DFT (r2SCAN) gives ZnPaSbO₆ (space group P312) a total magnetic moment per formula unit of 0.00 μB.

DFT (r2SCAN) gives KPbBiF₆ (space group Cmcm) a total magnetic moment of 0.00 μB per formula unit.